compound & space group & system & method & remark & result \\
\hline
TaPd & P4/nmm & dilute Ni impurity & DFT (r2SCAN) & it replaces Pd & heat of solution at saturation 0.29 eV; change of volume -3.9 Å³ per solute atom \\
Sc₂Te & Pnma & dilute W impurity & DFT (r2SCAN) & it replaces Te & heat of solution at saturation 0.78 eV; change of volume 2.4 Å³ per solute atom \\
Y5Ge3 & P63/mcm & dilute Rh solute & DFT (r2SCAN) & it replaces Ge & heat of solution at saturation 0.60 eV; change of volume -2.8 Å³ per solute atom \\
L12 Fe₃Ga & - & dilute Mn impurity & DFT (r2SCAN) & it replaces Fe & heat of solution at saturation 0.19 eV; change of volume 1.7 Å³ per solute atom; solute moment 3.0 μB \\
L10 FePd & - & dilute W impurity & DFT (r2SCAN) & it replaces Fe & heat of solution at saturation 0.85 eV; change of volume 2.8 Å³ per solute atom; solute moment -0.6 μB \\
YCuAl & P-62m & dilute Sn impurity & DFT (r2SCAN) & it replaces Al & heat of solution at saturation 0.47 eV; change of volume 5.2 Å³ per solute atom \\
TiN & - & dilute Ga impurity & DFT (r2SCAN) & it replaces Ti & heat of solution at saturation 1.75 eV; change of volume 0.4 Å³ per solute atom \\
Pu2C3-type Y₂C₃ & - & dilute Al impurity & DFT (r2SCAN) & it replaces Y & heat of solution at saturation 2.69 eV; change of volume 2.2 Å³ per solute atom \\
η-Ta2N3 & Pnma & dilute Mn solute & DFT (r2SCAN) & it replaces Ta & heat of solution at saturation 1.47 eV; change of volume -1.3 Å³ per solute atom; solute moment 2.8 μB \\
RuIr₃O₈ & Immm & dilute Ge impurity & DFT (r2SCAN) & it replaces Ru & heat of solution at saturation 0.39 eV; change of volume -3.1 Å³ per solute atom \\
ZrPdCuSi₂ & I-4m2 & dilute Se impurity & DFT (r2SCAN) & it replaces Si & heat of solution at saturation 2.49 eV; change of volume 5.8 Å³ per solute atom \\
NbRuP & Pnma & dilute Sn impurity & DFT (r2SCAN) & it replaces P & heat of solution at saturation 1.64 eV; change of volume 11.8 Å³ per solute atom \\
CsCl-type RuSi & Pm-3m & dilute In impurity & DFT (r2SCAN) & it replaces Si & heat of solution at saturation 0.88 eV; change of volume 7.7 Å³ per solute atom \\
TiFeP & Pnma & dilute Au impurity & DFT (r2SCAN) & it replaces P & heat of solution at saturation 1.61 eV; change of volume 12.4 Å³ per solute atom \\
Co3B & Pnma & dilute Au solute & DFT (r2SCAN) & it replaces Co & heat of solution at saturation 1.49 eV; change of volume 7.4 Å³ per solute atom \\
Ti₄C₃N & Pm-3m & dilute Al impurity & DFT (r2SCAN) & it replaces Ti & heat of solution at saturation 1.70 eV; change of volume -1.1 Å³ per solute atom \\
Cu3Au-type TiPt₃ & - & dilute Hf impurity & DFT (r2SCAN) & it replaces Ti & heat of solution at saturation 0.13 eV; change of volume 4.3 Å³ per solute atom \\
hexagonal Ni₃N & - & dilute Au impurity & DFT (r2SCAN) & it replaces Ni & heat of solution at saturation 1.97 eV; change of volume 8.6 Å³ per solute atom \\
Ti6O & P-31c & dilute N solute on O's site & DFT (r2SCAN) & - & heat of solution at saturation 0.03 eV; change of volume 1.0 Å³ per solute atom \\
epsilon-FeSi & P213 & dilute As solute & DFT (r2SCAN) & it replaces Si & heat of solution at saturation 0.86 eV; change of volume 2.9 Å³ per solute atom \\
Sr₂AuN & Cmcm & dilute Ni impurity & DFT (r2SCAN) & it replaces Au & heat of solution at saturation 2.29 eV; change of volume -0.5 Å³ per solute atom; solute moment 0.9 μB \\
L12 Ni3Ge & Pm-3m & dilute Pd solute & DFT (r2SCAN) & it replaces Ni & heat of solution at saturation 0.60 eV; change of volume 5.6 Å³ per solute atom \\
2H-TaS₂ & - & dilute Sb impurity & r²SCAN+rVV10 & it replaces Ta & heat of solution at saturation 1.49 eV; change of volume 6.0 Å³ per solute atom \\